{"formula": "Sb2Te3 (0001) [R-3m]/V2O5 (001) [P21/m] interface", "xc": "r2SCAN+rVV10", "interface separation energy [J/m2]": 0.40, "shortest film–substrate distance [Å]": 2.96, "interfacial dipole energy [eV]": -2.72}
{"formula": "GaNb3C", "sg": "Cmcm, #63", "xc": "r²SCAN", "resistivity ρ at 300 K [μΩ-cm]": 49.0}
{"formula": "W2MnLa2Ra2O12", "sg": "R-3m, #166", "xc": "r2SCAN+U shifted to the HSE06 gap", "calculated absorption threshold measured from the band-gap energy [eV]": 0.17, "direct absorption onset at α = 10 μm⁻¹ [eV]": 2.89, "optical absorption coefficient for vertical transitions at a wavelength of 589 nm [per μm]": 0.00, "η_max of an ideal 0.5 μm thick solar cell (direct transitions only) [%]": 8.0}
{"formula": "LaY3Sc4O12", "sg": "Pm", "xc": "r²SCAN", "electron polaron coupling constant α": 4.22, "e⁻ polaron binding energy [meV]": 317, "hole polaron coupling constant (Froehlich alpha)": 3.47, "stabilisation energy of the hole polaron [meV]": 259, "average LO phonon energy [meV]": 70}